Computed values

We ran PBEsol+DMFT at 600 K with a fixed double counting on CdNiPt2 in P4/mmm, no. 123 (double counting: fixed, kelvin: 600) and found that its percentage of magnetic-ion-derived states at the poorer edge of the DMFT gap Eg, reported as 0 if Eg is zero or set by a wide band is 0.00 %.
We ran r²SCAN on SrCu2F8 in I-4 and found that its vibrational Helmholtz free energy at 50 K is 53 meV atom⁻¹, its vibrational Helmholtz free energy at 100 K is 50 meV atom⁻¹, its vibrational Helmholtz free energy at 200 K is 35 meV atom⁻¹, its vibrational Helmholtz free energy at 298 K is 12 meV atom⁻¹, its vibrational Helmholtz free energy at 600 K is -99 meV atom⁻¹ and its vibrational Helmholtz free energy at 1000 K is -301 meV atom⁻¹.
When Sc5NS4 in I4/mmm is calculated with r²SCAN, the visible light transmittance of a 10 nm film is 70 %, the spectral extent of optical hyperbolicity is 0.26 eV and the average interband dielectric loss factor ε″ over the 800–2500 nm band is 9.0.
When BaBe4Li2O6 in P4/ncc, no. 130 is calculated with r²SCAN, the splitting of the top two valence bands is 0.00 eV.
When LuO4Ta in Cmc21, no. 36 is calculated with HSE06, the lowest ω_opt(Γ) (< 0 if imaginary) is 70.00 cm^-1.
When CsBi in P21/c is calculated with r2SCAN+rVV10, the mean Bader charge on cesium atoms is 0.69 e and the mean Bader charge on bismuth atoms is -0.69 e.
We ran HSE06 on Cu4NiTa in F-43m, no. 216 and found that its calculated bandgap is 0.0 eV.
When pyrite-type OsS2 in Pa-3 (on the r2SCAN structure) is calculated with r2SCAN0, the calculated minimum direct energy gap is 1.91 eV.